First-principles data

r²SCAN+rVV10 predicts that C12H11Cl3N3Ru (space group P-1, #2) has an E_f of -0.16 eV per atom.